intermetallic Ca₃Zn (Pm-3m) | HSE06 | volume of the conventional unit cell (Z = 1) 136.0 Å³
L12 FeNi3 (Pm-3m) | revPBE+D3 | volume of the conventional unit cell (Z = 1) 42.68 Å³ | volume per atom 10.67 Å³
MAX-phase AlNTi₂ | r2SCAN+D4 | volume of the conventional unit cell (Z = 2) 103.7 Å³
AgGaOS (P2₁/c) | HSE06 | volume of the conventional unit cell 300.0 Å³ | number of formula units Z 4
pyrochlore Mn₂O₇Sb₂ | r2SCAN+U | volume of the conventional unit cell 1050 Å³ | number of formula units Z 8
anatase HfO₂ | PBEsol | volume of the conventional unit cell 165.1 Å³ | number of formula units Z 4
intermetallic Ag₂In (Amm2) | PBE | volume of the conventional unit cell (Z = 4) 238.1 Å³
GeFBr (C2/m) | rev-vdW-DF2 | volume of the conventional unit cell 285.5 Å³ | number of atoms in the cell 12
rubidium ruthenium fluoride (Rb₂RuF₆) (P-3m1) | r2SCAN | volume of the conventional unit cell 145.4 Å³ | number of formula units Z 1
praseodymium magnesium germanide (PrMgGe) (P4/nmm) | r2SCAN | volume of the conventional unit cell (6 atoms) 144.5 Å³
ScInN2 (Pmn21) | r2SCAN+D3(BJ) | volume of the conventional unit cell (8 atoms) 118.7 Å³
Al₂InN₈Sb₅ (I-4m2) | PBEsol | volume of the conventional unit cell 495.1 Å³ | number of atoms in the cell 32
intermetallic Mn₃CoSn₄ (P4/mmm) | PET-OMat-S (machine-learned potential) | volume of the conventional unit cell 143.0 Å³ | number of atoms in the cell 8
zinc blende CdSe (F-43m) | PBE | volume of the conventional unit cell (8 atoms) 238.7 Å³
calcium lanthanum platinum germanide (Ca₂LaPtGe₂) (Pnma) | r2SCAN | volume of the conventional unit cell 621.4 Å³ | number of formula units Z 4
AuIn2Sb2 (P-1) | PBEsol | volume of the conventional unit cell (Z = 2) 245.7 Å³ | volume per atom 24.57 Å³
tin mercury magnesium selenide (SnHg₂Mg₃Se₆) (C2) | PBEsol | volume of the conventional unit cell (24 atoms) 535.9 Å³
Pd2ZrIn (Fm-3m) | optB88-vdW | volume of the conventional unit cell 289.6 Å³ | number of formula units Z 4
thorium boride (ThB₄) (P4/mbm) | r2SCAN | volume of the conventional unit cell 217.2 Å³ | number of atoms in the cell 20 | volume per atom 10.86 Å³
Al₂As₃B₂In₄Sb₅ (Imm2) | r2SCAN | volume of the conventional unit cell (Z = 2) 861.6 Å³
ThCo2GeC (Cmcm) | r2SCAN | volume of the conventional unit cell 292.8 Å³ | number of formula units Z 4
intermetallic ScCo₂Hf (Fm-3m) | r2SCAN | volume of the conventional unit cell (Z = 4) 248.8 Å³
Li3NbO3 (Pmn21) | r2SCAN | volume of the conventional unit cell (Z = 10) 669.2 Å³
strontium zinc chloride (SrZnCl₄) (I4₁/a) | r2SCAN+rVV10 | volume of the conventional unit cell (24 atoms) 597.1 Å³ | volume per atom 24.88 Å³